We ran r2SCAN meta-GGA on SrPd2P4 (Fddd) and found that its ΔE_hull is 39 meV/atom, its atomisation energy per atom is 4.07 eV atom⁻¹, its total density of states (TDOS) at E_F is 0.36 per eV per atom, its Sommerfeld constant without mass enhancement is 5.88 mJ/(mol K²) and its crystal density is 5.32 g/cm³.